{"compound": "Rb2CuVTe4", "space_group": "Fddd", "method": "r2SCAN+rVV10", "unit cell volume (64 atoms) [Å³]": 2204}